{"compound": "orthorhombic LiNiNp2S5", "space_group": "Cmc21", "method": "r2SCAN meta-GGA", "saturation magnetic polarisation J_s [T]": 0.35, "spin polarisation at the Fermi level [%]": 67}
{"compound": "orthorhombic Y2Ru3Ga5", "space_group": "Ibam", "method": "r2SCAN meta-GGA", "saturation magnetic polarisation J_s [T]": 0.031, "spin polarisation at the Fermi level [%]": -3}
{"compound": "tetragonal CrNi12Zn3", "space_group": "P4/mmm", "method": "r2SCAN meta-GGA", "saturation magnetic polarisation J_s [T]": 0.17, "spin polarisation at the Fermi level [%]": -72}
{"compound": "monoclinic Na2PbRhF8", "space_group": "P2/m", "method": "r2SCAN meta-GGA", "saturation magnetic polarisation J_s [T]": 0.065}
{"compound": "K8O4Br", "space_group": "C2/m", "method": "r2SCAN+rVV10", "saturation magnetic polarisation J_s [T]": 0.028, "spin polarisation at the Fermi level [%]": -100}
{"compound": "tetragonal Mn2Pd6B", "space_group": "P4/mmm", "method": "r2SCAN meta-GGA", "saturation magnetic polarisation J_s [T]": 0.84, "spin polarisation at the Fermi level [%]": 32}
{"compound": "rhombohedral Ca4Pu3ZrN8", "space_group": "R-3m", "method": "r2SCAN meta-GGA", "saturation magnetic polarisation J_s [T]": 0.60}
{"compound": "HfMnPd14", "space_group": "P4/mmm", "method": "r2SCAN meta-GGA", "saturation magnetic polarisation J_s [T]": 0.27, "spin polarisation at the Fermi level [%]": -21}
{"compound": "rhombohedral Mo3Cr3Ga2", "space_group": "R32", "method": "r2SCAN meta-GGA", "saturation magnetic polarisation J_s [T]": 0.075, "spin polarisation at the Fermi level [%]": -1}
{"compound": "orthorhombic Mn3Ge", "space_group": "Pmmn", "experimental value": "Mn3Ge (D0_22, I4/mmm): saturation magnetisation = 0.09 T (298 K)", "method": "r2SCAN meta-GGA", "saturation magnetic polarisation J_s [T]": 0.56, "spin polarisation at the Fermi level [%]": -19}
{"compound": "orthorhombic NbVCr", "space_group": "Imma", "method": "r2SCAN meta-GGA", "remark": "the magnetic order is undecided", "saturation magnetic polarisation J_s [T]": 0.00, "magnitude of the spin polarisation P at the Fermi energy [%]": 0.00, "energy by which FM order is favored over the best competing order [meV per magnetic atom]": 0.0}
{"compound": "trigonal Ti3CrIn2C2", "space_group": "P3m1", "method": "r2SCAN meta-GGA", "saturation magnetic polarisation J_s [T]": 0.19, "spin polarisation at the Fermi level [%]": 6}
{"compound": "tetragonal La5Ag2Bi", "space_group": "I4/mcm", "method": "r2SCAN meta-GGA", "saturation magnetic polarisation J_s [T]": 0.020, "spin polarisation at the Fermi level [%]": 20}
{"compound": "monoclinic KPuO(AsO4)", "space_group": "C2/c", "method": "r2SCAN+U", "saturation magnetic polarisation J_s [T]": 0.36}
{"compound": "Mg4Co7Sb6", "space_group": "Im-3m", "method": "r2SCAN meta-GGA", "saturation magnetic polarisation J_s [T]": 0.024, "spin polarisation at the Fermi level [%]": -1}
{"compound": "Ba2Ca2Zn", "space_group": "I4/mmm", "method": "r2SCAN meta-GGA", "saturation magnetic polarisation J_s [T]": 0.020, "spin polarisation at the Fermi level [%]": -13}
{"compound": "rhombohedral UAmO4", "space_group": "R-3m", "method": "r2SCAN+U", "saturation magnetic polarisation J_s [T]": 1.02}
{"compound": "cubic YbMgNi4", "space_group": "F-43m", "method": "r2SCAN meta-GGA", "saturation magnetic polarisation J_s [T]": 0.20, "spin polarisation at the Fermi level [%]": -72}
{"compound": "orthorhombic Eu2TiSbO7", "space_group": "Ima2", "method": "r2SCAN meta-GGA", "saturation magnetic polarisation J_s [T]": 1.07, "spin polarisation at the Fermi level [%]": 100}
{"compound": "Cs2RhBr4F2", "space_group": "I4/mmm", "method": "r2SCAN+rVV10", "saturation magnetic polarisation J_s [T]": 0.043}
{"compound": "monoclinic BaInAmO4", "space_group": "P21/c", "method": "r2SCAN meta-GGA", "saturation magnetic polarisation J_s [T]": 0.63}
{"compound": "monoclinic BaMn2TiSi2O10", "space_group": "P21/m", "method": "r2SCAN+U", "saturation magnetic polarisation J_s [T]": 0.46}
{"compound": "tetragonal LaFe9Al4", "space_group": "I4/mcm", "method": "r2SCAN meta-GGA", "saturation magnetic polarisation J_s [T]": 1.18, "spin polarisation at the Fermi level [%]": -23}
{"compound": "monoclinic Ta3Fe", "space_group": "P21/m", "method": "r2SCAN meta-GGA", "saturation magnetic polarisation J_s [T]": 0.045, "spin polarisation at the Fermi level [%]": 3}
{"compound": "tetragonal Ti4CrIn3", "space_group": "P4/mmm", "method": "r2SCAN meta-GGA", "saturation magnetic polarisation J_s [T]": 0.033, "spin polarisation at the Fermi level [%]": 20}
{"compound": "KBe2NpBr8", "space_group": "R-3", "method": "r2SCAN+rVV10", "saturation magnetic polarisation J_s [T]": 0.13}
{"compound": "monoclinic Rb2CdUTe4", "space_group": "P2/m", "method": "r2SCAN+rVV10", "saturation magnetic polarisation J_s [T]": 0.079, "spin polarisation at the Fermi level [%]": 100}
{"compound": "Sc6FeCo", "space_group": "I4/mmm", "method": "r2SCAN meta-GGA", "saturation magnetic polarisation J_s [T]": 0.22, "spin polarisation at the Fermi level [%]": 67}
{"compound": "C26H28CoF2N4O10", "space_group": "P-1", "method": "r2SCAN+rVV10", "saturation magnetic polarisation J_s [T]": 0.054}
{"compound": "rhombohedral Pa4VO10", "space_group": "R-3m", "method": "r2SCAN meta-GGA", "saturation magnetic polarisation J_s [T]": 0.043, "spin polarisation at the Fermi level [%]": -27}
{"compound": "rhombohedral BaGaF6", "space_group": "R-3m", "method": "r2SCAN meta-GGA", "saturation magnetic polarisation J_s [T]": 0.10, "spin polarisation at the Fermi level [%]": -100}
{"compound": "hexagonal Y6ZnSn2", "space_group": "P-62m", "method": "r2SCAN meta-GGA", "saturation magnetic polarisation J_s [T]": 0.20, "spin polarisation at the Fermi level [%]": 70}